Computed values

compound	symmetry	method	remark	result
Ni2VO2(BO3)	P21212	r2SCAN+U	-	cell volume 340.6 Å³; number of atoms in the cell 36
hexagonal Cd2 Sn1 Ti12 Tl1	P-6m2, hexagonal	DFT-PBEsol	-	conventional cell volume 277.8 Å³; number of atoms in the cell 16; volume per atom 17.36 Å³
InAlPSb	Pmm2	PET-OMAD-S (machine-learned potential)	-	unit-cell volume 107.6 Å³; number of atoms in the cell 4
cubic Ba4 O12 Sn3 Ti1	Im-3m, cubic	rigid-ion Morse (force field)	-	unit cell volume (40 atoms) 549.0 Å³
rhombohedral Cd5 S1 Se3 Te1	R3m, rhombohedral	HSEsol	-	cell volume V (hexagonal axes) 850.6 Å³; number of atoms in the cell 30
monoclinic Ge3 Pt12 Si1	Cm, monoclinic	DFT-r2SCAN	-	unit cell volume 489.2 Å³; number of formula units Z 2; volume per atom 15.29 Å³
cubic Gd1 Ir2	Fd-3m, cubic	rVV10	-	volume of the unit cell (24 atoms) 452.9 Å³; volume per atom 18.87 Å³
tetragonal Ag1 O4 Se1 Tl1	I-4, tetragonal	DFT-r2SCAN	-	volume of the unit cell (Z = 2) 261.7 Å³
tetragonal Ag2 Br1 Cl1	P4/mmm, tetragonal	GFN1-xTB (tight binding)	-	unit-cell volume (4 atoms) 94.08 Å³
triclinic As1 Bi1 Mn1 O5	P-1, triclinic	r2SCAN+U	-	unit cell volume (Z = 2) 222.6 Å³; volume per atom 13.91 Å³
trigonal Al1 Bi1 O8 V2	P-3m1, trigonal	DFT-r2SCAN	-	conventional cell volume (12 atoms) 159.6 Å³
rhombohedral BiAlO3	R3c, rhombohedral	DFT-PBEsol	-	conventional cell volume (hexagonal axes, 30 atoms) 330.3 Å³
zinc-blende GaSb	F-43m	MS2	-	unit cell volume 228.0 Å³; number of atoms in the cell 8
tetragonal Cd1 Se2 Zn1	P-4m2, tetragonal	DFT (LDA)	-	cell volume 99.78 Å³; number of atoms in the cell 4
hexagonal Co1 Cu5 Ni4	P-6m2, hexagonal	DFT-PBEsol	doubtful	unit-cell volume (Z = 1) 107.6 Å³
tetragonal Cu1 Li2 Na1 O2	I4mm, tetragonal	DFT-PBEsol	-	volume of the unit cell (Z = 2) 138.9 Å³
Pt	Fm-3m	EAM (force field)	-	unit cell volume (4 atoms) 60.24 Å³
monoclinic Cr1 O6 Te1	Pm, monoclinic	PBE+D3(BJ)	-	cell volume V 115.7 Å³; number of atoms in the cell 8
ZrCo2NiGe4	Pm	DFT-PBE	-	volume of the unit cell (Z = 1) 122.4 Å³
HfZrMo	I4mm	r2SCAN+SOC	-	unit cell volume (Z = 2) 120.2 Å³
BiSe	Fm-3m	DFT-PBE	-	unit cell volume (8 atoms) 233.4 Å³
orthorhombic Hg1 Po1	Pnnm, orthorhombic	r2SCAN+rVV10	-	cell volume V (8 atoms) 284.2 Å³; volume per atom 35.52 Å³
trigonal Ca2 Ga2 Se5	P-3m1, trigonal	HSE06+D3	-	unit cell volume 235.7 Å³; number of formula units Z 1
orthorhombic Au1 In4	Ccce, orthorhombic	DFT-r2SCAN	-	unit cell volume (20 atoms) 497.0 Å³
zincblende ZnSe	-	PW91	-	volume of the conventional unit cell 187.2 Å³; number of formula units Z 4
α-V2O5	-	DFT-r2SCAN	-	unit cell volume 178.4 Å³; number of atoms in the cell 14
tetragonal Ag1 Rb1 Te1	P4/nmm, tetragonal	DFT-HSE06	-	conventional cell volume 200.2 Å³; number of formula units Z 2
tetragonal Ag1 Cu1 Pt8	P4/m, tetragonal	EAM (force field)	-	unit cell volume 146.0 Å³; number of formula units Z 1
monoclinic Cr1 Ga1 V1	C2/m, monoclinic	DFT-r2SCAN	-	conventional cell volume 160.8 Å³; number of atoms in the cell 12
hexagonal In1 Te1	P63/mmc, hexagonal	rev-vdW-DF2	-	volume of the conventional unit cell 297.8 Å³; number of formula units Z 4
monoclinic Ge1 Si5 Ta2 W1	C2, monoclinic	DFT-r2SCAN	-	unit cell volume (Z = 2) 257.8 Å³; volume per atom 14.32 Å³
Ta5Ge3	P63/mcm	DFT-PBEsol	-	cell volume (Z = 2) 262.0 Å³